Formula & Space group & Case & Theory & Remark & Result & lab value \\
\hline
GaAl4P5 & Cm & - & HSE03 & - & calculated energy gap 2.07 eV & - \\
UPdO4 & I4/mmm & no spin & r2SCAN+rVV10 & - & volume per atom 13.0 Å3/atom & - \\
TON-framework SiGeO4 containing 1 –CF2– bridges & - & - & our DFT code (PBE-D4) & - & index of refraction 1.542; zero-frequency dielectric constant 4.28; ρ_calc 2.68 g/cc & - \\
Y2SiCl2 & R-3m & temperature: 600, bands: hse06, carriers: electrons, doping: 20 & phonons at Γ and the response to a field (r2SCAN+rVV10) & - & static permittivity entered in the AMSET transport calculation 26.3; effective polar optical phonon energy ħω_po 33 meV & - \\
4H polytype of SiC containing 10^17.8 Al dopant atoms/cm³ after 1450 °C growth in a 10^−1 bar hydrogen ambient with anion share 1 followed by annealing at 1200 °C & - & - & VASP (PBEsol with hybrid band edges) & hydrogen from H2 or its compound with the anion, whichever gives it the lower chemical potential; in holes, at the solubility limit & doping limit in cm⁻³ (log10) 16.74 & - \\
La3Ga & P63/mmc & - & r2SCAN & - & crystal density 6.72 g/cc; formation energy with respect to competing phases 23 meV per atom; atomisation energy per atom 4.01 eV atom⁻¹; electronic density of states at the Fermi level N(EF) 1.13 per eV per atom & - \\
orthorhombic perovskite calcium zirconium trioxide & - & - & r2SCAN & - & crystal density 4.62 g/cc; formation energy with respect to competing phases -20 meV per atom; atomisation energy per atom 6.85 eV atom⁻¹ & density = 4.621 g/cm³ (perovskite type, X-ray cell volume) \\
La2LiSb4 & P-4m2 & - & r2SCAN & - & crystal density 6.41 g/cc; formation energy with respect to competing phases 107 meV per atom; atomisation energy per atom 3.75 eV atom⁻¹; electronic density of states at the Fermi level N(EF) 0.45 per eV per atom & - \\
BiBaLi & P213 & - & r2SCAN & - & crystal density 5.35 g/cc; atomisation energy per atom 2.89 eV atom⁻¹ & - \\
Ti4CaCN4 & R-3m & - & anisotropic Eliashberg theory in PBEsol & - & Tc (aniso. Eliashberg) 3.4 K & - \\
titanium monoaluminide & P4/nmm & (1 0 0) slab, 7.0 Å film & vdW-DF-cx & doubtful: it includes the strain energy of another functional's geometry & specific surface energy 2.00 J/m² & - \\
B2 CdSc & - & - & PBEsol & - & volume per atom 21.2 Å3/atom & - \\